DFT results

Ge5Sn3 [P-4m2] / r2SCAN meta-GGA (remark: doubtful: two programs disagree under PBEsol) / c-axis lattice thermal conductivity at 300 K: 10.63 W/m-K